crystal	symmetry	system	functional	remark	result	lab value
BaBeP2O7	P-1	-	r2SCAN	-	electric field gradient V_zz at Ba -7.59 ×10²¹ V/m²; asymmetry parameter η of the Ba EFG tensor 0.56; magnitude of C_Q(Ba) 43.3 MHz; maximum barium nuclear quadrupole resonance (NQR) frequency 22.8 MHz; electric field gradient V_zz at Be -0.147 ×10²¹ V/m²; asymmetry parameter η of the Be EFG tensor 0.97	-
YThSi2(021) surface	Cmcm	-	r2SCAN	on (021), next to Si, Th and Y	dissociation barrier of adsorbed N2 (r2SCAN) 0.45 eV; r²SCAN co-adsorption energy of adjacent N2 fragments -2.03 eV	-
aluminum lanthanum oxide glass (La/(Al+La) = 0.1)	-	-	r2SCAN+rVV10	a learned potential made the glass	ρ 3.648 g cm⁻³; Young's modulus E 143.664 GPa; average cation CN 4.833; average bond length d_avg 1.919 angstrom; formation energy per atom -3.291 eV per atom	-
Ca2LaN	P4/nmm	-	r2SCAN+rVV10	-	Bader partial charge averaged over N sites -1.88 e	-
Al2AsSb	C2/m	Se substituting for Sb, 1 in 18	LDA	-	density of electronic states g(E) within roughly 0.4 eV on either side of the Fermi level 0.369 states/eV per atom	-
La2Ta2O7F2	C2/m	-	r2SCAN	-	frequency of the most intense Raman mode 55 cm⁻¹; percentage of the total Raman spectral area in the strongest line 23; Raman efficiency of the strongest peak 180 ×10⁻⁹ per cm per sr; differential Raman cross section per unit volume summed over all lines 810 ×10⁻⁹ per cm per sr; average electronic permittivity ε_el 4.07	-
BaMoO3	Pn-3	-	r2SCAN	-	shear elastic modulus 64 GPa; elastic modulus 168 GPa	BaMoO3 (cubic perovskite, Pm-3m): shear modulus = 94 GPa
Na2TlCl5	Cmcm	-	r2SCAN+rVV10	-	E_form -1.5 eV per atom	-
Ba2NF(0001)/SrMg2N2(0001)	-	-	r2SCAN+rVV10	-	separation work 0.59 J/m^2; shortest nearest-neighbour distance across the interface 1.95 angstrom; interfacial dipole energy -0.77 eV	-
La3BeTiTe3S4	P63	-	r2SCAN	-	E_form -1.8 eV per atom	-
Lu3Se2SF3	R32	-	PBEsol	-	K_0 108 GPa	-
KMgInCl4	P2_1/m	-	r2SCAN+rVV10	-	distance to the convex hull 87 meV per atom; cohesive energy E_c 3.36 eV per atom; mass density 2.63 g cm⁻³	-
ordered GaTe0.5Se0.5	R-3m	-	r2SCAN	-	density of electronic states g(E) within roughly 0.2 eV on either side of the Fermi level 0.408 states/eV per atom; mean Fermi velocity ⟨v_F⟩ 9.361 10⁵ m/s; Drude plasma frequency for light polarized in the basal plane 7.390 eV; c-axis Drude plasma frequency 7.283 eV; product of resistivity and electron mean free path in the ab plane 10.04 10⁻¹⁶ Ω m²; out-of-plane (c-axis) ρλ product 10.42 10⁻¹⁶ Ω m²	-
Ba2Au6AlGe	Immm	-	r2SCAN	-	magnitude of C_Q(Al) 5.47 MHz; maximum aluminum nuclear quadrupole resonance (NQR) frequency 1.56 MHz; electric field gradient V_zz at Ge -3.48 ×10²¹ V/m²; magnitude of C_Q(Ge) 16.5 MHz; maximum germanium nuclear quadrupole resonance (NQR) frequency 2.73 MHz	-
Cs5Ga3Se7	C2/m	-	r2SCAN+rVV10	-	maximum acousto-optical figure of merit n⁶p²/(ρv³) for longitudinal sound waves 66.75 10⁻¹⁵ s³/kg; maximum n⁷p²/(ρv) for Brillouin scattering 673 10⁻⁹ m² s/kg; pressure coefficient of the mean refractive index 45.38 10⁻³ per GPa; highest photoelastic stress coefficient 23.47 per TPa	-
Y2MoO6(100)/Sr4P2O(001)	-	-	r2SCAN+rVV10	-	separation work 0.935 J/m^2; shortest nearest-neighbour distance across the interface 2.34 angstrom; interfacial dipole energy 0.930 eV	-
ScPtP	P-62m	-	r2SCAN	-	electric field gradient V_zz at Sc -1.82 ×10²¹ V/m²; asymmetry parameter η of the Sc EFG tensor 0.87; magnitude of C_Q(Sc) 9.66 MHz; maximum scandium nuclear quadrupole resonance (NQR) frequency 1.90 MHz	-
C4H6I2N2Zn	Cmcm	at 4 GPa	DD-PBE0+SOC	-	calculated lowest direct bandgap 5.612 eV	-
RbCu2Br3	Cmcm	-	r2SCAN+rVV10	-	magnitude of C_Q(Cu) 15.2 MHz; maximum copper nuclear quadrupole resonance (NQR) frequency 8.46 MHz	-
NbRh2Co	P4/mmm	-	r2SCAN	-	E_form -0.4 eV per atom	-
Sc8C3NS3	R-3m	-	r2SCAN	-	density of states at the Fermi level 0.22 per eV per atom	-
EuRh6Si4	P-6m2	-	r2SCAN	-	density of states at the Fermi level 0.64 per eV per atom	-
MnV2Se4	C2/m	-	r2SCAN	-	calculated direct band gap 0.57 eV	-
Li4B3C5	Pmm2	-	r2SCAN	-	E_form -0.3 eV per atom	-